Computed values

Q: What does r2SCAN+rVV10 give for C4H12CuN2O4 (P21/c)?
A: The energy above hull is 79 meV/atom, the cohesive energy is 4.23 eV/atom and the density is 1.94 g/cm³.